Compound, Symmetry, Method, Gap slope with pressure [meV/GPa], Theoretical gap slope with log volume [eV], Theoretical least direct gap slope with log volume [eV], Hydrostatic bulk modulus [GPa]
CaP2O6, "Cc, monoclinic", DFT (r2SCAN), 60.8, -3.74, -3.80, 61.6
ZnBeGe2N4, I-4, DFT (r2SCAN), 30.1, -5.91, -5.91, 197